First-principles data

Compound; Space group; Method; Electron mobility (μe) in the PD [cm2/V·s]; Photodiode hole mobility μh [cm2/V·s]
hexagonal Au6K4S5; P-62c; AMSET (on HSE06's bands); 52.3; 1.6